Calculated properties

Task: estimate the SevenNet-0+D3(BJ) (machine-learned potential) result for rhombohedral BaCaF₂ (R-3m, no. 166) (remark: doubtful: it relaxed to a cell whose proportions differ from the given one's by over 8%).
Answer: conventional cell volume (hexagonal axes, 12 atoms) 316.7 Å³

Q: What does MACE-MPA-0 (machine-learned potential) give for CoPtAl2 (P3m1)?
A: The conventional cell volume is 171.1 Å³, the number of formula units Z is 3 and the volume per atom is 14.26 Å³.

Q: What does r2SCAN give for triclinic HgGa₂SeS₃ (P1, no. 1)?
A: The volume of the unit cell (7 atoms) is 165.9 Å³ and the volume per atom is 23.70 Å³.

Task: estimate the r2SCAN+rVV10 result for triclinic Cs₃SnPSe₇ (P-1, no. 2).
Answer: cell volume 837.8 Å³ and number of formula units Z 2

Q: What does r2SCAN give for monoclinic Mn₂₁Ga₂C₆ (C2, no. 5)?
A: The unit cell volume is 642.1 Å³ and the number of formula units Z is 2.

Task: estimate the r2SCAN result for triclinic NaLi₂PdCl₆ (P1, no. 1).
Answer: cell volume V (10 atoms) 211.1 Å³ and volume per atom 21.11 Å³

Q: What does PBE give for ilmenite-type lithium tantalate?
A: The cell volume V (hexagonal axes) is 346.6 Å³ and the number of atoms in the cell is 30.

Task: estimate the r2SCAN+rVV10 result for cubic SrCo₃O₄ (Pm-3m, no. 221).
Answer: cell volume (8 atoms) 90.76 Å³

Q: What does LDA give for β-silicon nitride?
A: The unit cell volume is 143.3 Å³, the number of atoms in the cell is 14 and the volume per atom is 10.24 Å³.

Task: estimate the PBEsol result for B20 MnSi (P213).
Answer: cell volume (8 atoms) 89.37 Å³ and volume per atom 11.17 Å³

Task: estimate the vdW-DF2 result for GaAlPAs (Cm).
Answer: cell volume V 188.8 Å³ and number of formula units Z 2

Task: estimate the MACE-MPA-0 (machine-learned potential) result for tetragonal lithium tetrachlorogallate (I-4, no. 82).
Answer: volume of the conventional unit cell (12 atoms) 364.4 Å³